Computed values

Within BLYP, Al4Cu2NiPt (space group Pmm2) is found to have a calculated band gap of 0.00 eV. Within r²SCAN, Ni3Sr2Ba2O9 (space group C2) is found to have a formation energy from the elements of -2.08 eV atom⁻¹. Ca2HgN (space group P-3m1) was studied in PBEsol, where its formation energy from the elements equals -0.76 eV atom⁻¹. CuCoO5As (space group C2/c) was studied in r2SCAN+U, where its magnetic moment equals 0.00 μ_B/atom.